YRh2P2 (space group P4/nmm)
functional: r2SCAN
heat of formation: -1.19 eV/atom